Calculated properties

compound & symmetry & theory & result \\
\hline
ZrRuTe & F-43m, #216 & r²SCAN & electrons per atom (filled shells, Zr 4d) 3.0; band centre from the valence band top (filled shells, Zr 4d) -1.95 eV; electrons per atom (filled shells, Ru 4d) 7.6; band centre from the valence band top (filled shells, Ru 4d) -1.84 eV; electrons per atom (filled shells, Te 5s) 1.6; band centre from the valence band top (filled shells, Te 5s) -12.43 eV \\
La3Pt2Ga4 & C2/m & r²SCAN & electrons per atom (filled shells, La 5d) 2.1; band centre from the Fermi level (filled shells, La 5d) -2.61 eV; electrons per atom (filled shells, La 4f) 0.2; band centre from the Fermi level (filled shells, La 4f) -1.73 eV; electrons per atom (filled shells, Pt 5d) 8.9; band centre from the Fermi level (filled shells, Pt 5d) -3.29 eV \\
Ag5Cu3HP4O16 & C2/c, #15 & r2SCAN+U & electrons per atom (filled shells, P 3p) 1.1; band centre from the valence band top (filled shells, P 3p) -6.02 eV; electrons per atom (filled shells, O 2p) 5.1; band centre from the valence band top (filled shells, O 2p) -3.93 eV \\
LiFeHP2O7 & P-1, #2 & r2SCAN+U & electrons per atom (filled shells, O 2p) 4.9; band centre from the valence band top (filled shells, O 2p) -4.90 eV \\
La6NiAg2 & P21/c & r²SCAN & electrons per atom (filled shells, La 5d) 2.2; band centre from the Fermi level (filled shells, La 5d) -1.28 eV; electrons per atom (filled shells, La 4f) 0.1; band centre from the Fermi level (filled shells, La 4f) -1.20 eV; electrons per atom (filled shells, Ni 3d) 8.8; band centre from the Fermi level (filled shells, Ni 3d) -2.53 eV \\
C12H19BO3 & P-1, #2 & r2SCAN+rVV10 & electrons per atom (filled shells, O 2p) 4.7; band centre from the valence band top (filled shells, O 2p) -4.72 eV \\
TiMnNiGa & F-43m, #216 & r²SCAN & electrons per atom (filled shells, Ga 4s) 1.2; band centre from the Fermi level (filled shells, Ga 4s) -7.72 eV; electrons per atom (filled shells, Ga 4p) 2.9; band centre from the Fermi level (filled shells, Ga 4p) -3.53 eV \\
Y2Ir4GaSn3 & P-4m2, #115 & r²SCAN & electrons per atom (filled shells, Y 4d) 1.9; band centre from the Fermi level (filled shells, Y 4d) -2.56 eV; electrons per atom (filled shells, Ir 5d) 8.2; band centre from the Fermi level (filled shells, Ir 5d) -2.66 eV; electrons per atom (filled shells, Ga 4s) 1.2; band centre from the Fermi level (filled shells, Ga 4s) -6.89 eV \\
Ba4Cu2Sc2O9 & Fmmm, #69 & r2SCAN+U & electrons per atom (filled shells, O 2p) 5.2; band centre from the valence band top (filled shells, O 2p) -1.75 eV \\
AuGaTe2 & P1, #1 & r2SCAN+rVV10 & electrons per atom (filled shells, Au 5d) 9.6; band centre from the valence band top (filled shells, Au 5d) -4.25 eV; electrons per atom (filled shells, Ga 4s) 1.2; band centre from the valence band top (filled shells, Ga 4s) -6.94 eV; electrons per atom (filled shells, Ga 4p) 1.9; electrons per atom (filled shells, Te 5s) 1.8 \\
YbRu3B2 & P6/mmm & r²SCAN & electrons per atom (filled shells, B 2p) 2.3; band centre from the Fermi level (filled shells, B 2p) -3.87 eV \\
Cr4GaGeN2 & P-6m2, #187 & r²SCAN & electrons per atom (filled shells, Cr 3d) 4.8; band centre from the Fermi level (filled shells, Cr 3d) -2.77 eV; electrons per atom (filled shells, Ga 4s) 1.1; band centre from the Fermi level (filled shells, Ga 4s) -6.95 eV; electrons per atom (filled shells, Ga 4p) 2.3; band centre from the Fermi level (filled shells, Ga 4p) -3.81 eV \\
TlSnS3 & P-1, #2 & r2SCAN+rVV10 & electrons per atom (filled shells, S 3p) 4.5; band centre from the valence band top (filled shells, S 3p) -2.49 eV \\
NH4Gd(C2O4)2·H2O & P2/c, #13 & r2SCAN+rVV10 & electrons per atom (filled shells, Gd 4f) 7.0; band centre from the valence band top (filled shells, Gd 4f) -2.23 eV; electrons per atom (filled shells, C 2p) 1.9; band centre from the valence band top (filled shells, C 2p) -6.26 eV; electrons per atom (filled shells, O 2p) 4.7; band centre from the valence band top (filled shells, O 2p) -3.24 eV \\
LiAgPb2F6 & R-3, #148 & r²SCAN & electrons per atom (filled shells, Ag 4d) 9.9; band centre from the valence band top (filled shells, Ag 4d) -0.86 eV; electrons per atom (filled shells, Pb 6s) 1.8; band centre from the valence band top (filled shells, Pb 6s) -5.33 eV; electrons per atom (filled shells, Pb 6p) 0.8; band centre from the valence band top (filled shells, Pb 6p) -3.72 eV \\
C12H11CdN9O3 & C2, #5 & r2SCAN+rVV10 & electrons per atom (filled shells, N 2p) 3.7; band centre from the valence band top (filled shells, N 2p) -3.46 eV; electrons per atom (filled shells, H 1s) 0.6; band centre from the valence band top (filled shells, H 1s) -5.80 eV \\
La2CoO5 & P1, #1 & r2SCAN+U & electrons per atom (filled shells, La 5d) 1.1; band centre from the valence band top (filled shells, La 5d) -2.38 eV; electrons per atom (filled shells, La 4f) 0.2; band centre from the valence band top (filled shells, La 4f) -1.38 eV; electrons per atom (filled shells, Co 3d) 6.8; band centre from the valence band top (filled shells, Co 3d) -4.45 eV \\
LaY2Cu & P4/mmm, #123 & r²SCAN & electrons per atom (filled shells, La 5d) 2.5; band centre from the Fermi level (filled shells, La 5d) -0.86 eV; electrons per atom (filled shells, La 4f) 0.1; band centre from the Fermi level (filled shells, La 4f) -0.48 eV; electrons per atom (filled shells, Y 4d) 2.1; band centre from the Fermi level (filled shells, Y 4d) -1.46 eV \\
SrEuZn2O2S2 & P3m1 & r²SCAN & electrons per atom (filled shells, Eu 5d) 1.0; band centre from the Fermi level (filled shells, Eu 5d) -5.46 eV; electrons per atom (filled shells, Eu 4f) 6.9; band centre from the Fermi level (filled shells, Eu 4f) -0.25 eV; electrons per atom (filled shells, Zn 3d) 9.9; band centre from the Fermi level (filled shells, Zn 3d) -8.93 eV \\
Rb6InBi3 & P2_1/m, #11 & r2SCAN+rVV10 & electrons per atom (filled shells, Rb 4p) 6.0; band centre from the valence band top (filled shells, Rb 4p) -12.43 eV; electrons per atom (filled shells, In 5s) 1.2; band centre from the valence band top (filled shells, In 5s) -5.19 eV; electrons per atom (filled shells, In 5p) 2.0; electrons per atom (filled shells, Bi 6s) 1.8 \\
Y6CuSe3S2 & C2/m, #12 & r²SCAN & electrons per atom (filled shells, Y 4d) 2.2; electrons per atom (filled shells, Cu 3d) 9.6; band centre from the Fermi level (filled shells, Cu 3d) -3.48 eV; electrons per atom (filled shells, Se 4p) 4.6; band centre from the Fermi level (filled shells, Se 4p) -4.81 eV; electrons per atom (filled shells, S 3p) 4.7 \\
Hg3GaAsSCl4 & P63mc & r2SCAN+rVV10 & electrons per atom (filled shells, Hg 5d) 9.9; band centre from the valence band top (filled shells, Hg 5d) -5.86 eV; electrons per atom (filled shells, Ga 4s) 0.9; band centre from the valence band top (filled shells, Ga 4s) -8.97 eV; electrons per atom (filled shells, Ga 4p) 1.6; electrons per atom (filled shells, As 4s) 1.9 \\
BaGeSiS4 & P2_1/m, #11 & r2SCAN+rVV10 & electrons per atom (filled shells, S 3p) 4.8; band centre from the valence band top (filled shells, S 3p) -2.28 eV \\
PtCuSi & Pnma, #62 & r²SCAN & electrons per atom (filled shells, Pt 5d) 9.0; band centre from the Fermi level (filled shells, Pt 5d) -4.78 eV; electrons per atom (filled shells, Cu 3d) 9.7; band centre from the Fermi level (filled shells, Cu 3d) -3.00 eV; electrons per atom (filled shells, Si 3p) 3.0; band centre from the Fermi level (filled shells, Si 3p) -4.76 eV \\